First-principles data

Formula	Symmetry	Case	Functional	Result	measured
BaPdS2	Cmcm, No. 63	-	r²SCAN+rVV10	heat capacity at constant volume (50 K) 33.6 J/(mol K); heat capacity at constant volume (100 K) 61.6 J/(mol K); heat capacity at constant volume (200 K) 85.6 J/(mol K); heat capacity at constant volume (298 K) 92.8 J/(mol K); heat capacity at constant volume (600 K) 98.0 J/(mol K); heat capacity at constant volume (1000 K) 99.2 J/(mol K)	-
Mn5O9F	P1	-	r²SCAN+U+rVV10	50 K vibrational entropy 10 J/(mol K); 100 K vibrational entropy 40 J/(mol K); 200 K vibrational entropy 126 J/(mol K); 298 K vibrational entropy 216 J/(mol K); 600 K vibrational entropy 430 J/(mol K); 1000 K vibrational entropy 610 J/(mol K)	-
NbSnPtS6	R3, No. 146	-	PBEsol+DMFT	electronic heat capacity coefficient 9.864 mJ/(mol K²)	-
Fe4NiPd2Pt2	C2/m	-	DFT-r2SCAN	ΔE_hull 65 meV atom⁻¹; cohesive energy per atom 4.94 eV atom⁻¹; D(EF) 0.60 per eV per atom; bare Sommerfeld coefficient 12.78 mJ/(mol K²); mass per unit volume 12.11 g/cm^3; E_form (SOC) -0.168 eV atom⁻¹	-
Ba8Rh2Pt	C2/m, No. 12	-	r²SCAN+rVV10	ΔE_hull 40 meV atom⁻¹; cohesive energy per atom 3.52 eV atom⁻¹; D(EF) 0.68 per eV per atom; bare Sommerfeld coefficient 17.6 mJ/(mol K²); mass per unit volume 4.89 g/cm^3; E_form (SOC) -0.266 eV atom⁻¹	-
MgS	R3m, No. 160	-	DFT-r2SCAN	50 K vibrational entropy 3.6 J/(mol K); 100 K vibrational entropy 13.2 J/(mol K); 200 K vibrational entropy 33.8 J/(mol K); 298 K vibrational entropy 50.2 J/(mol K); 600 K vibrational entropy 82.6 J/(mol K); 1000 K vibrational entropy 107.4 J/(mol K)	MgS (niningerite, Fm-3m): standard entropy = 50.3 J/(mol K) (298.15 K)
Y2Ru2Zn	Immm, No. 71	-	PBEsol+DMFT	electronic heat capacity coefficient 13.190 mJ/(mol K²)	-
LaPt2Si2	P4/nmm, No. 129	-	DFT-r2SCAN	ΔE_hull 0.0 meV atom⁻¹; cohesive energy per atom 6.11 eV atom⁻¹; D(EF) 0.49 per eV per atom; bare Sommerfeld coefficient 5.80 mJ/(mol K²); mass per unit volume 10.62 g/cm^3; E_form (SOC) -1.177 eV atom⁻¹	-
NiSiP2 (11-20)	P3m1, No. 156	3.4 Å film	PBEsol+DMFT	electronic heat capacity coefficient 9.440 mJ/(mol K²)	-
Pd5Ni	R32	(10-10) surface, 4.0 Å film	PBEsol+DMFT	electronic heat capacity coefficient 36.504 mJ/(mol K²)	-
HfTaNi6	P-6m2, No. 187	-	DFT-r2SCAN	ΔE_hull 14 meV atom⁻¹; cohesive energy per atom 5.69 eV atom⁻¹; D(EF) 0.40 per eV per atom; bare Sommerfeld coefficient 7.44 mJ/(mol K²); mass per unit volume 12.05 g/cm^3; E_form (SOC) -0.412 eV atom⁻¹	-
Co4Ni2Zn2C	P4/mmm	-	PBEsol+DMFT	electronic heat capacity coefficient 111.06 mJ/(mol K²)	-
Sr2ZnAl	P21/m, No. 11	-	DFT-r2SCAN	ΔE_hull 25 meV atom⁻¹; cohesive energy per atom 2.37 eV atom⁻¹; D(EF) 0.54 per eV per atom; bare Sommerfeld coefficient 5.08 mJ/(mol K²); mass per unit volume 3.43 g/cm^3	-
Sc3Co3Zn8	Immm, No. 71	-	DFT-r2SCAN	ΔE_hull 44 meV atom⁻¹; cohesive energy per atom 2.97 eV atom⁻¹; D(EF) 0.50 per eV per atom; bare Sommerfeld coefficient 16.4 mJ/(mol K²); mass per unit volume 6.52 g/cm^3	-
Rh2WO6	P42/mnm, No. 136	-	DFT-r2SCAN	ΔE_hull 0.0 meV atom⁻¹; cohesive energy per atom 5.52 eV atom⁻¹; D(EF) 0.03 per eV per atom; bare Sommerfeld coefficient 0.63 mJ/(mol K²); mass per unit volume 8.31 g/cm^3; E_form (SOC) -1.524 eV atom⁻¹	-
galena (PbS)	Fm-3m, No. 225	-	r²SCAN+rVV10	heat capacity at constant volume (50 K) 25.6 J/(mol K); heat capacity at constant volume (100 K) 39.2 J/(mol K); heat capacity at constant volume (200 K) 46.6 J/(mol K); heat capacity at constant volume (298 K) 48.4 J/(mol K); heat capacity at constant volume (600 K) 49.4 J/(mol K); heat capacity at constant volume (1000 K) 49.8 J/(mol K)	heat capacity = 49.6 J/(mol K) (galena, 273 K)